Simulation summary

compound & symmetry & system & functional & result \\
\hline
R-Nb$_2$O$_5$ & - & at 300 K & DFT-r2SCAN & frequency below which heat is carried (50%) 85 cm-1; frequency below which heat is carried (90%) 327 cm-1 \\
Ga$_2$P$_3$O$_9$F$_3$ & P6$_3$/m & at 300 K & DFT-r2SCAN & frequency below which heat is carried (50%) 48 cm-1 \\
TlScSe$_2$ & R$\bar{3}$m & at 300 K & r2SCAN+rVV10 & frequency below which heat is carried (50%) 51 cm-1; frequency below which heat is carried (90%) 222 cm-1 \\
BaP$_3$ & C2/m & at 300 K & DFT-r2SCAN & frequency below which heat is carried (50%) 45 cm-1; frequency below which heat is carried (90%) 96 cm-1 \\